Computed values

WC predicts that BaHO2V (P4/mmm, no. 123) (remark: other calculations of this phase find no net moment) has a total moment μ_tot of 1.93 μB per formula unit.

DFT-r2SCAN predicts that ScMn2GeC (Cmcm) has a total moment μ_tot of 0.00 μB per formula unit.

DFT-PBEsol predicts that Fe2Si (P4/mmm, no. 123) (remark: other calculations of this phase find no net moment) has a total moment μ_tot of 2.20 μB per formula unit.

DFT-r2SCAN predicts that O7STe2 (Pmn21, no. 31) has a total moment μ_tot of 0.00 μB per formula unit.

DFT (LDA) gives CoNi2Ga (P4/mmm) a total moment μ_tot of 1.70 μB per formula unit.

r2SCAN+rVV10 gives V2OCl2 (I4/mmm) a total moment μ_tot of 0.00 μB per formula unit.

DFT-PBEsol predicts that RhBe2 (I4/mmm) has a total moment μ_tot of 0.00 μB per formula unit.

DFT-r2SCAN gives Sn3Sr (R-3m, no. 166) a total moment μ_tot of 0.00 μB per formula unit.

r2SCAN+rVV10 gives Br2IRbTl2 (P-3m1, no. 164) a total moment μ_tot of 0.00 μB per formula unit.

r2SCAN+rVV10 predicts that NaNdS2 (R-3m) (remark: 4f moments left out) has a total moment μ_tot of 0.00 μB per formula unit.

DFT-r2SCAN predicts that CaO6Ta2 (P42/mnm, no. 136) has a total moment μ_tot of 0.00 μB per formula unit.

DFT-r2SCAN gives Mo2N6Pr3 (I4/mmm, no. 139) (remark: 4f moments left out) a total moment μ_tot of 0.00 μB per formula unit.

DFT-r2SCAN predicts that AsIrSb (P21/c, no. 14) has a total moment μ_tot of 0.00 μB per formula unit.

DFT-PBEsol gives orthorhombic BCr2 a total moment μ_tot of 0.00 μB per formula unit.

DFT-r2SCAN predicts that C3TiV2 (Immm, no. 71) has a total moment μ_tot of 0.00 μB per formula unit.

DFT-r2SCAN predicts that Co4Mn3Sn (Im-3m, no. 229) has a total moment μ_tot of 13.01 μB per formula unit.